First-principles data

Calculations on a (100) slab of triclinic Bi3RuMg4Na4 (space group P-1) with r²SCAN (remark: on (100), next to Ru) yield a r2SCAN CH4(g) dissociative chemisorption barrier of 0.14 eV, an Ea(CH4* dissociation, r2SCAN) of 0.23 eV and a r²SCAN transition state energy for dissociative chemisorption of CH4 of 0.14 eV.